LiCaUF8 (#82) was studied in r²SCAN+U, where its total magnetic moment per formula unit equals 1.00 μB.
Within r2SCAN, Hf2TiTaGa2 (P-4m2) (remark: the magnetic order is undecided) is found to have a total magnetic moment per formula unit of 0.00 μB.
Within PBE, TlErS2 (#166) (remark: 4f moments left out) is found to have a total magnetic moment per formula unit of 0.00 μB.
Within r²SCAN+rVV10, VPt3 (#221) (remark: doubtful) is found to have a total magnetic moment per formula unit of 1.31 μB.
Within r2SCAN, CuHf2O5 (#62) is found to have a total magnetic moment per formula unit of 0.00 μB.
Y3Mg2CoSi3 (#38) was studied in r2SCAN, where its total magnetic moment per formula unit equals 0.00 μB.
Within HSE06+D3, KCdGaSb2 (#62) is found to have a total magnetic moment per formula unit of 0.00 μB.
IrNiCu (Fmm2) was studied in WC (remark: doubtful; another spin order may be lower), where its total magnetic moment per formula unit equals 0.72 μB.
Within r2SCAN, Sc2MgAl5 (#123) is found to have a total magnetic moment per formula unit of 0.00 μB.
Within PBEsol, Ti2SbTe (#187) is found to have a total magnetic moment per formula unit of 0.00 μB.
Within r²SCAN+rVV10, Al4SiC4 (P63mc) is found to have a total magnetic moment per formula unit of 0.00 μB.
TiGeAs (#129) was studied in r2SCAN, where its total magnetic moment per formula unit equals 0.00 μB.
Within r2SCAN, NbRuB3 (#63) is found to have a total magnetic moment per formula unit of 0.00 μB.
ZrSnGe (#141) was studied in r2SCAN, where its total magnetic moment per formula unit equals 0.00 μB.
Within N12, CrPd2O6 (#12) (remark: another spin order may be lower) is found to have a total magnetic moment per formula unit of 2.00 μB.
NaCr4Ru(CO)20(C2HNF2)3(CN)F2 (#1) was studied in r²SCAN+rVV10, where its total magnetic moment per formula unit equals 4.00 μB.